Crystal & Space group & System & Theory & Remark & Result \\
\hline
MgHfZn4 & P6/mmm & - & r²SCAN & - & absorptive part of the interband relative permittivity at 0.5 eV 15; absorptive part of the interband relative permittivity at 0.75 eV 12; absorptive part of the interband relative permittivity at 1 eV 11; absorptive part of the interband relative permittivity at 1.25 eV 15; absorptive part of the interband relative permittivity at 1.5 eV 16; absorptive part of the interband relative permittivity at 2 eV 23 \\
CuIn3P2Te2 & P-4m2 & Mg on Cu's site, in the growth that favours it most & r²SCAN+rVV10 with HSE06 band edges & - & formation energy ΔEf with the Fermi level at the center of the bandgap 0.32 eV \\
Au2ZnSn2 & P21/m & - & r²SCAN & - & spectral width of the indefinite-permittivity range 0.00 eV; mean ε2 over 800–2500 nm (interband only, no Drude term) 71 \\
Pt2Cu2Zn7 & Imm2 & - & r²SCAN & - & spectral width of the indefinite-permittivity range 0.00 eV; mean ε2 over 800–2500 nm (interband only, no Drude term) 41 \\
Pb2(BO3)Br & P321 & - & r²SCAN & signs depend on the cell's orientation & piezoelectric strain coefficient d11 1.4 pC/N; piezoelectric strain coefficient d14 -7.8 pC/N \\
Ag5SbS6 & C2/m & - & r²SCAN & - & electron occupation of the 4d subshell per silver atom 9.7; normalized first moment of the occupied Ag 4d projected density of states about EF -3.84 eV; electron occupation of the 5s subshell per antimony atom 1.5; normalized first moment of the occupied Sb 5s projected density of states about EF -10.49 eV; electron occupation of the 5p subshell per antimony atom 2.4; electron occupation of the 3p subshell per sulfur atom 4.7 \\
Hf2Pt9Sb & P4/mmm & - & HSE & - & mean density of states in a window of roughly ±0.4 eV centred on EF 0.257 states/eV per atom \\
Sr2CoZnO2Se2 & P3m1 & -1.5% uniaxial strain along [11-20], other dimensions held & r²SCAN & not the ground state & magnetic moment per atom 0.38 Bohr magnetons per atom \\
HfPd5Pt6 & P2/m & - & r²SCAN & - & reflectivity at 450 nm 60 %; reflectivity at 550 nm 69 %; reflectivity at 633 nm 70 %; reflectivity at 650 nm 70 % \\
HfGeO4 & I41/a & +4.5% shear strain between [110] and [001] & HSE06+BSE & - & binding energy Eb of the lowest-energy direct exciton 0.456 eV; E_opt (first bright exciton) 5.897 eV; refractive index n at 589 nm with electron-hole interaction 2.107 \\
Ga7Se10 & R32 & self-trapped hole & r²SCAN+rVV10 & - & energy gain upon self-trapping 0.32 eV; level energy relative to the VBM (E − E_VBM) 1.00 eV; distortion energy E_dist 0.68 eV; hopping energy barrier E_hop 0.13 eV \\
InBi & P-6m2 & -1% uniaxial strain along [0001] & GGA-PBEsol & doubtful: the k-mesh, or the interpolation on it, may be too coarse & mean density of states in a window of roughly ±0.2 eV centred on EF 0.548 states/eV per atom \\
P42/mnm Ti2N(110) on P-3m1 TiS2(0001) & - & - & r²SCAN+rVV10 & this method failed a lab check: work of separation & W_sep 3.47 J/m2 \\
CsPr3CTe3 & P63/m & - & r²SCAN+rVV10 & - & shear modulus of elasticity 8 GPa; Young's modulus 20 GPa \\
melt-quenched amorphous boron-hydrogen (70 at.% B and 30 at.% H, ρ = 2.133 g/cm³) & - & - & r²SCAN+rVV10 & a learned potential made the glass; the glass is under strong stress; the alloy has partly unmixed; this method failed its lab check; its conductivities tend to be low & Allen-Feldman thermal conductivity at 300 K 1.13 W m⁻¹ K⁻¹; thermal diffusivity κ/(ρc) at 300 K 0.442 mm²/s \\
K4H3F & I4/mmm & at 3 GPa & GGA-PBEsol & without LO-TO splitting & top zone-centre optical mode 732 cm⁻¹ \\